Simulation summary

compound & symmetry & case & functional & remark & result \\
\hline
cubic Mg$_3$As$_2$ & Ia$\bar{3}$, cubic & - & r²SCAN & - & magnesium electric field gradient (V$_{zz}$) -0.96 ×10²¹ V/m²; Mg-site field-gradient asymmetry parameter 0.71; magnitude of C$_Q$(Mg) 4.60 MHz; Mg NQR frequency ν$_{NQR}$ (highest line) 1.28 MHz \\
Sr2Sc2O5 & P4/mmm & - & r²SCAN & - & effective mass of electrons 0.76 m_0 \\
(211)-oriented α-ZrSi surface & Pnma, orthorhombic & - & r²SCAN & - & E$_{surf}$ 1.81 J m⁻² \\
AsSBr & P2$_1$/c, monoclinic & at T = 600 K & r²SCAN+rVV10 & - & percentage ratio of third-order to harmonic forces under classical thermal sampling 23; percentage share of four-phonon interactions in the scattering of heat-conducting phonons 19; coherence contribution to lattice thermal conductivity in percent 20 \\
Y2Zn6Ge3 & P-62m & - & r²SCAN & - & crystallographic density D$_x$ 6.68 g/cm³; cohesion energy 3.05 eV per atom; total DOS at the Fermi energy 0.151 per eV per atom \\
CaPd4 & Imma & - & r²SCAN & - & imaginary part of the interband dielectric function at 0.5 eV 70; imaginary part of the interband dielectric function at 0.75 eV 50; imaginary part of the interband dielectric function at 1 eV 34; imaginary part of the interband dielectric function at 1.25 eV 22; imaginary part of the interband dielectric function at 1.5 eV 21; imaginary part of the interband dielectric function at 2 eV 18 \\
magnesium gallium arsenide Mg$_2$GaAs & R$\bar{3}$m, rhombohedral & - & r²SCAN & - & formation energy -0.46 eV per atom \\
delta-NiIn & Pm-3m & - & r²SCAN & - & volume-normalized absorption cross section of a small nanosphere in water (400–700 nm) 18 μm²/μm³; volume-normalized absorption cross section of a small nanosphere in water (700–1350 nm) 11 μm²/μm³ \\
Li2MgUS4 & P2/m & - & r²SCAN shifted to the HSE06 gap & - & index of refraction at 589 nm for light polarized 44° from the c-axis 2.30; refractive index at 589 nm in a direction 25° from the a axis 2.43; real part of the refractive index for E ∥ b at 589 nm 2.74 \\
chromium iron cobalt germanide CrFeCoGe & Imm2, orthorhombic & - & r²SCAN & - & elastic constant C$_{11}$ 306 GPa; elastic constant C$_{12}$ 49.0 GPa; elastic constant C$_{13}$ 126 GPa; elastic constant C$_{22}$ 312 GPa; elastic constant C$_{23}$ 159 GPa; elastic constant C$_{33}$ 228 GPa \\
CaTi2SnO6 & Amm2 & - & r²SCAN & - & energy spacing of the two uppermost valence bands 1.63 eV \\
Sr3P4O13 & P-1 & electrons & HSE06 + spin-orbit coupling & - & Seebeck coefficient S at T = 300 K and doping concentration 1e+18 cm⁻³ -399 μV/K; Seebeck coefficient S at T = 300 K and doping concentration 1e+19 cm⁻³ -209 μV/K; Seebeck coefficient S at T = 300 K and doping concentration 1e+20 cm⁻³ -66 μV/K \\
lead niobium oxide Pb$_2$Nb$_2$O$_7$ & C2/m, monoclinic & - & optPBE-vdW & doubtful: it relaxed to a cell whose proportions differ from the given one's by over 8% & effective mass of electrons 0.76 m_0 \\
corundum Al$_2$O$_3$ & - & S diffusing interstitially, 2+ charge state & HSE & this method missed its lab check & energy barrier for migration in three dimensions 2.23 eV \\
Zn$_3$As$_2$O$_8$ & P$\bar{1}$, triclinic & - & PBEsol+U & - & theoretical electronic band gap 2.37 eV \\
CoNiGe4 & R-3m & - & DFT-LDA & - & average volume per atom 14.3 Å^3/atom \\